Calculated properties

BaAgP (P6₃/mmc), free carriers (electrons) by HSE06 + SOC => (PF/τ)_max (300 K) 15 ×10¹⁰ W/(m K² s), (PF/τ)_max (600 K) 47 ×10¹⁰ W/(m K² s), (PF/τ)_max (900 K) 82 ×10¹⁰ W/(m K² s)